4H-SiC in P63mc, Pb on C's site, site 2b at 1/3 2/3 0.44, in the growth that favours it most by r2SCAN with HSE06 band edges → formation energy at the VBM for charge state -2 16.45 eV
zinc-blende magnesium sulphide, Li at an interstitial site (Li_i), optimal growth conditions for forming the defect by r2SCAN with HSE06 band edges → formation energy at the VBM for charge state +1 -2.81 eV, formation energy at the VBM for charge state 0 1.62 eV